{"formula": "Y3Sn5Bi2", "sg": "Cmmm, orthorhombic", "xc": "r2SCAN+rVV10", "cell volume (20 atoms) [Å³]": 537.2}
{"formula": "omeiite (OsAs2)", "sg": "Pnnm, orthorhombic", "xc": "BEEF-vdW", "cell volume (6 atoms) [Å³]": 105.5, "volume per atom [Å³]": 17.59}
{"formula": "CrGaF5", "sg": "Immm, orthorhombic", "xc": "SevenNet-0 (machine-learned potential)", "cell volume (Z = 2) [Å³]": 190.0}
{"formula": "Ta2WN3", "sg": "P-62m, hexagonal", "xc": "DFT-PBE", "cell volume [Å³]": 67.33, "number of formula units Z": 1}
{"formula": "AuBiF4", "sg": "Cmmm, orthorhombic", "xc": "DFT-r2SCAN", "cell volume (Z = 2) [Å³]": 230.0}
{"formula": "ScTiGe", "sg": "P4/nmm, tetragonal", "xc": "DFT-r2SCAN", "cell volume [Å³]": 111.4, "number of atoms in the cell": 6}
{"formula": "Cd2AuScTe4", "sg": "P-3m1, trigonal", "xc": "DFT-r2SCAN", "cell volume [Å³]": 277.5, "number of atoms in the cell": 8}
{"formula": "Pt3Cu2Ga", "sg": "C2/m, monoclinic", "xc": "DFT-r2SCAN", "cell volume [Å³]": 337.9, "number of atoms in the cell": 24}
{"formula": "CsAgPtTe2", "sg": "P2/m, monoclinic", "xc": "DFT-r2SCAN", "cell volume (5 atoms) [Å³]": 158.2}
{"formula": "Ga2Ti2O7", "sg": "C2/c, monoclinic", "xc": "DFT-r2SCAN", "cell volume [Å³]": 543.8, "number of atoms in the cell": 44, "volume per atom [Å³]": 12.36}
{"formula": "Bi4Cl3F", "sg": "Cm, monoclinic", "xc": "r2SCAN+D4", "cell volume (16 atoms) [Å³]": 492.0, "volume per atom [Å³]": 30.75}
{"formula": "Cr2CuRuNi2Ga2", "sg": "C222", "xc": "PET-OMat-S (machine-learned potential)", "remark": "not the ground state", "cell volume [Å³]": 202.9, "number of formula units Z": 2}
{"formula": "Ge2S3", "sg": "P-31m", "xc": "DFT-HSE06", "cell volume [Å³]": 288.8, "number of atoms in the cell": 10}
{"formula": "Mg2HgZnTe4", "sg": "P3m1, trigonal", "xc": "mBEEF", "cell volume [Å³]": 262.1, "number of formula units Z": 1}
{"formula": "Cd6HgS6Se", "sg": "R3m, rhombohedral", "xc": "r2SCAN+rVV10", "cell volume (hexagonal axes, Z = 3) [Å³]": 1074}
{"formula": "L10 PdPt", "sg": "P4/mmm", "xc": "PET-OMat-S (machine-learned potential)", "cell volume [Å³]": 30.77, "number of atoms in the cell": 2, "volume per atom [Å³]": 15.39}
{"formula": "rock-salt ZrN", "xc": "DFT-PBEsol", "cell volume [Å³]": 94.32, "number of formula units Z": 4}
{"formula": "Bi4Te5Se", "sg": "R-3m", "xc": "r2SCAN+rVV10", "cell volume (hexagonal axes) [Å³]": 1021, "number of formula units Z": 3, "volume per atom [Å³]": 34.02}
{"formula": "Ag7Pd2", "sg": "I4/mmm", "xc": "EAM (force field)", "cell volume (18 atoms) [Å³]": 296.8}
{"formula": "La2OsFeSi4", "sg": "Amm2, orthorhombic", "xc": "DFT-r2SCAN", "cell volume [Å³]": 299.4, "number of formula units Z": 2}
{"formula": "Hf2RuC", "sg": "P63/mmc, hexagonal", "xc": "MACE-MPA-0 (machine-learned potential)", "cell volume [Å³]": 121.4, "number of atoms in the cell": 8}
{"formula": "CaNiGe", "sg": "Pnma, orthorhombic", "xc": "DFT-r2SCAN", "cell volume (12 atoms) [Å³]": 214.1}
{"formula": "Ca3FeRuO8", "sg": "R3m", "xc": "DFT-PBEsol", "cell volume (hexagonal axes) [Å³]": 496.8, "number of formula units Z": 3}
{"formula": "Hf2TiSiC4", "sg": "P3m1, trigonal", "xc": "DFT-r2SCAN", "cell volume (Z = 1) [Å³]": 110.5, "volume per atom [Å³]": 13.81}
{"formula": "HfMnC", "sg": "P-62m", "xc": "TM", "cell volume (Z = 3) [Å³]": 98.81, "volume per atom [Å³]": 10.98}
{"formula": "NaAlAsH", "sg": "P63mc", "xc": "rSCAN", "cell volume (8 atoms) [Å³]": 148.4}
{"formula": "Al3Ga5N4P4", "sg": "P1", "xc": "DFT-PBEsol", "remark": "doubtful: it relaxed to a cell whose proportions differ from the given one's by over 8%", "cell volume [Å³]": 241.6, "number of formula units Z": 1}
{"formula": "Pt3TeSSe4", "sg": "P3m1, trigonal", "xc": "r2SCAN+D3(BJ)", "cell volume (Z = 1) [Å³]": 190.1}
{"formula": "MgCd2O3", "sg": "P3m1, trigonal", "xc": "DFT-PBEsol", "cell volume [Å³]": 87.84, "number of formula units Z": 1}
{"formula": "WS3", "sg": "P4/nmm, tetragonal", "xc": "PET-MAD-S 1.6 (machine-learned potential)", "remark": "doubtful: it relaxed to a cell whose proportions differ from the given one's by over 8%", "cell volume (Z = 2) [Å³]": 226.2, "volume per atom [Å³]": 28.28}
{"formula": "Sr5Mn14B6C4", "sg": "Fmmm, orthorhombic", "xc": "DFT-PBE", "cell volume [Å³]": 1440, "number of atoms in the cell": 116}
{"formula": "InGaSe2", "sg": "R3m, rhombohedral", "xc": "PET-OMat-S+D3(BJ) (machine-learned potential)", "cell volume (hexagonal axes) [Å³]": 321.5, "number of atoms in the cell": 12}